Compound; Symmetry; Theory; Remark; Result
OSeTe; P21/m; r²SCAN + spin-orbit coupling; -; intrinsic σ/τ at 900 K 0.0017 ×10¹⁸ per Ω m s
YRh3Si2; Imma; r²SCAN + spin-orbit coupling; The undoped crystal's own electrons and holes change the coefficient by 10 μV/K or more up to 10²¹ per cm³ at 300 K, up to 10²¹ at 600 K and up to 10²¹ at 900 K, and the second set's often at heavier doping and lower temperature too. Those values hang on the overlap, and on giving electrons and holes the same relaxation time; "ratio of a-axis electrical conductivity to relaxation time at 300 K without doping 300 ×10¹⁸ per Ω m s; ratio of a-axis electrical conductivity to relaxation time at 600 K without doping 300 ×10¹⁸ per Ω m s; ratio of a-axis electrical conductivity to relaxation time at 900 K without doping 310 ×10¹⁸ per Ω m s; ratio of b-axis electrical conductivity to relaxation time at 300 K without doping 74 ×10¹⁸ per Ω m s; ratio of b-axis electrical conductivity to relaxation time at 600 K without doping 73 ×10¹⁸ per Ω m s; ratio of b-axis electrical conductivity to relaxation time at 900 K without doping 74 ×10¹⁸ per Ω m s"
C8H5N4NaO4; P-1; r²SCAN + spin-orbit coupling; The holes are so heavy that they may hop rather than move in bands, which the calculation assumes; intrinsic conductivity per unit relaxation time (σ/τ) along the best-conducting principal axis at T = 900 K 0.00018 ×10¹⁸ per Ω m s
BiSbS3; Pnma; HSE06 + spin-orbit coupling; -; intrinsic σ/τ at 900 K 0.0023 ×10¹⁸ per Ω m s